Calculated properties

We ran r²SCAN with HSE06 band edges on O vacancy in Ba2CaC6O6N6 (R-3) (in equilibrium with the phases into which the crystal would decompose) (remark: further charges may be stable) and found that its formation energy with Fermi level in mid gap is 2.00 eV.